Computed values

a CuMg4O5(001) slab in No. 139 (top layer MgO, then MgO, MgO and CuO) was studied in r2SCAN, where its work function equals 3.18 eV. ordered Cd0.25Hg0.25Zn0.5Te0.75Se0.25 in No. 6 was studied in PBEsol, where its bulk modulus equals 48 GPa.